When lithiowodginite (LiTa3O8) is calculated with r2SCAN, the constant-volume heat capacity (Cv, 50 K) is 32 J/(mol K), the constant-volume heat capacity (Cv, 100 K) is 89 J/(mol K), the constant-volume heat capacity (Cv, 200 K) is 176 J/(mol K), the constant-volume heat capacity (Cv, 298 K) is 223 J/(mol K), the constant-volume heat capacity (Cv, 600 K) is 275 J/(mol K) and the constant-volume heat capacity (Cv, 1000 K) is 290 J/(mol K).

When BaCoP2O7 (No. 2) is calculated with r2SCAN+U, the vibrational entropy at 50 K is 19 J/(mol K), the vibrational entropy at 100 K is 60 J/(mol K), the vibrational entropy at 200 K is 141 J/(mol K), the vibrational entropy at 298 K is 207 J/(mol K), the vibrational entropy at 600 K is 355 J/(mol K) and the vibrational entropy at 1000 K is 484 J/(mol K).